First-principles data

C3H9AlO9 (R-3) by r²SCAN+rVV10 -> VB1–VB2 splitting 0.00 eV
ZrTa5Al3C3 (Cm) by PET-MAD-S 1.6 (machine-learned potential) -> aggregate shear-wave velocity VS 3.072 km s⁻¹, Debye temperature derived from elastic moduli 413.3 K
Ca5MgTe5S (Cm), (100)-plane biaxial strain: -1.5% by hybrid DFT (HSE06) -> lattice parameter a 7.706 angstrom, lattice constant b 12.94 angstrom, c-axis length 7.519 angstrom, theoretical density 4.211 g/cm³, mean distance to the closest neighbouring atom 2.933 angstrom, shortest Ca nearest-neighbour distance 2.923 angstrom
HfCo6P4 (P-6m2) by DFT (r2SCAN) -> ε′(633 nm) 9.3, imaginary part of the dielectric constant at a wavelength of 633 nm 21